1. AuCu4Mg3Zn [Fmm2]: r2SCAN volume 14.7 Å³/atom
2. Nb3Cr intermetallic [C2/m, no. 12]: HSE06 calculated energy band gap 0.00 eV
3. Ag2Al3 intermetallic [P-1, no. 2]: r2SCAN average Bader charge of Ag -0.76 e, average Bader charge of Al 0.51 e
4. CaYGa2 intermetallic [Amm2, no. 38]: r2SCAN reflectivity for light of wavelength 450 nm 46 %, reflectivity for light of wavelength 550 nm 48 %, reflectivity for light of wavelength 633 nm 47 %, reflectivity for light of wavelength 650 nm 46 %
5. Sr2CuGaO3S [P4/nmm, no. 129]: r2SCAN+SOC (remark: The undoped crystal's own electrons and holes change the coefficient by 10 μV/K or more up to 10¹⁸ per cm³ at 900 K, and the second set's often at heavier doping and lower temperature too. Those values hang on the gap, and on giving electrons and holes the same relaxation time. r2SCAN usually makes a gap too narrow. HSE06 gives these bands a gap of 2.05 eV) ratio of a-axis electrical conductivity to relaxation time at 600 K without doping 8.4e-05 ×10¹⁸ per Ω m s, ratio of a-axis electrical conductivity to relaxation time at 900 K without doping 0.0065 ×10¹⁸ per Ω m s, σ_cc/τ at zero doping and T = 600 K 3.3e-05 ×10¹⁸ per Ω m s, σ_cc/τ at zero doping and T = 900 K 0.0021 ×10¹⁸ per Ω m s
6. lanthanum copper germanide (La2Cu3Ge) [Fmmm, no. 69], neutral V_{Ge} center, 36-atom host supercell: r2SCAN mean radial displacement of the defect's first coordination shell (positive outward) 0.113 angstrom, max. displacement of host atoms 0.127 angstrom
7. Ag2SeO3 (silver(I) selenite) [P21/c, no. 14]: r2SCAN splitting of the top two valence bands 0.00 eV
8. eitelite Na2Mg(CO3)2, p-type conduction: r2SCAN+SOC (remark: The holes are so heavy that they may hop rather than move in bands, which the calculation assumes) Seebeck coefficient at 600 K and a carrier concentration of 1e+18 cm⁻³ 864 μV/K, Seebeck coefficient at 600 K and a carrier concentration of 1e+19 cm⁻³ 666 μV/K, Seebeck coefficient at 600 K and a carrier concentration of 1e+20 cm⁻³ 468 μV/K, Seebeck coefficient at 600 K and a carrier concentration of 1e+21 cm⁻³ 268 μV/K
9. barium strontium manganese selenide (BaSr2MnSe4) [Cmcm, no. 63]: r2SCAN+rVV10 electron density-of-states effective mass 0.72 m0, effective density of states for electrons at T = 300 K 1.5e+19 cm⁻³, ΔE to next CB (same spin) 0.11 eV, hole eff. mass 1.6 m0, m_dh* 2.8 m0, effective density of states for holes at T = 300 K 1.2e+20 cm⁻³
10. V6AlSn intermetallic [Pm-3, no. 200], non-spin-polarized: r2SCAN density ρ 6.52 g/cm^3, E_coh 4.48 eV atom⁻¹, electronic density of states at the Fermi level N(E_F) 1.991 per eV per atom
11. amorphous Hf-La-O-N (cation ratio Hf:La = 57:43, N/(N+O) = 0.32): r2SCAN (remark: a learned potential made the glass) zero-frequency dielectric constant 24.678
12. Tb2O3 (terbium sesquioxide) [P-3m1, no. 164]: r2SCAN (remark: 4f levels left out) ΔE_hull 37 meV atom⁻¹, density ρ 8.85 g/cm^3 [lab value: Tb2O3 (Ia-3): density = 7.87 g/cm³]
13. BiNbO4 (bismuth orthoniobate) [I41/a, no. 88]: r2SCAN number of electrons in occupied 2p states per O atom 4.9, VBM-referenced center of mass of the occupied O 2p partial DOS -2.85 eV
14. Na2HgSiSe4 [I-42m, no. 121]: HSE06 effective mass of electrons 0.19 m0
15. Y2Si2O7 (YDS) [Fd-3m, no. 227]: r2SCAN density ρ 5.17 g/cm^3, E_compound − E_competing phases 155 meV atom⁻¹, E_coh 6.74 eV atom⁻¹ [lab value: Y2Si2O7 (keiviite, monoclinic, thortveitite group, C2/m): density = 4.05 g/cm³]
16. scandium zirconium oxide (ScZr3O) [Pm-3m, no. 221]: HSE06 calculated energy band gap 0.00 eV